First-principles data

Within r²SCAN, MgVCrCuZnSn in P1, triclinic (remark: the magnetic order is undecided) is found to have a net magnetic moment of 0.00 μB/formula unit.
magnesium tin sulfide (MgSnS2) in I41/amd, tetragonal was studied in r²SCAN+rVV10, where its net magnetic moment equals 0.00 μB/formula unit.
Within r²SCAN+rVV10, the Ti-Ta-Mo compound TiTa2Mo in Fm-3m, cubic is found to have a net magnetic moment of 0.00 μB/formula unit.
magnesium cadmium sulfide (Mg3CdS4) in Pm-3m, cubic was studied in r²SCAN+rVV10, where its net magnetic moment equals 0.00 μB/formula unit.
Na2Ta4O11 in R-3c was studied in r²SCAN, where its net magnetic moment equals 0.00 μB/formula unit.
strontium calcium yttrium oxide (Sr6Ca2YO9) in P-31m, trigonal was studied in r²SCAN+rVV10, where its net magnetic moment equals 0.00 μB/formula unit.
Within vdW-DF3-opt2, hafnium antimonide (HfSb) in Cmcm, orthorhombic is found to have a net magnetic moment of 0.00 μB/formula unit.
Within r²SCAN+rVV10, C10H12CuN6S2 in P21/c, monoclinic is found to have a net magnetic moment of 1.00 μB/formula unit.